Simulation summary

compound	space group	system	method	remark	result	experimental value
tetragonal CaRhNiPb2	I-4m2	-	HSE06	-	energy of formation -0.21 eV per atom	-
triclinic La3PtSi3	P-1	neutral krypton interstitial defect, 28-atom cell	r2SCAN	-	largest shift of a host atom 0.374 Å	-
cubic PuCd3	Pm-3m	-	HSE06	not the ground state; doubtful: the cells may be in different spin or electronic states, so their differences needn't come from the stated change	volume 26.5 Å³ per atom	-
rhombohedral TaNb3Mo3Al	R3	+0.75% biaxial strain in the (11-20) plane	r2SCAN	-	density of states within about 0.2 eV of the Fermi level 0.584 states/eV per atom; energy relative to the unstrained cell 1.787 meV/atom; mean in-plane stress, positive in tension 2.470 GPa	-
monoclinic La3Pt4Ga2	C2/m	-	r2SCAN	-	plasma frequency 3.42 eV; rms Fermi velocity 3.55 ×10⁵ m/s; resistivity times mean free path 16.4 ×10⁻¹⁶ Ω m²; lowest plasma frequency 2.70 eV; highest plasma frequency 4.04 eV; resistivity times mean free path along best axis 12.8 ×10⁻¹⁶ Ω m²	-
MgGeO3	P21/m	+1.2% biaxial strain in the (001) plane	HSE06+BSE	-	binding energy of the lowest direct exciton 0.866 eV; energy of the lowest bright exciton 4.413 eV; refractive index at 589 nm with excitons 1.754	unstrained MgGeO3 (phase not stated): refractive index 1.759 (at 589 nm, greatest principal value)
rhombohedral Eu3Pd2	R-3	-	r2SCAN	-	magnetisation 1.83 T; spin polarisation at Fermi level 36 %	-
MnTiO4	I-4m2	-	r2SCAN+U	-	magnetisation 0.53 T	-
monoclinic MgH4O2Br2	C2/m	-	DSH	-	calculated widest gap near the Fermi level 7.721 eV; calculated gap between filled and empty levels 7.721 eV	-
hexagonal La6RuBi2	P-62m	-	r2SCAN+rVV10	-	mean Bader basin volume (La) 28.4 Å³; mean Bader basin volume (Ru) 31.8 Å³; mean Bader basin volume (Bi) 42.1 Å³	-
orthorhombic lead hydroxychloride (Pb(OH)Cl)	Pnma	-	r2SCAN	-	elastic constant (C44) 5.6 GPa; elastic constant (C55) 11.7 GPa; elastic constant (C66) 13.0 GPa	-
monoclinic Am5V2O12	C2/m	-	r2SCAN+U	-	net moment 1.53 μB per atom	-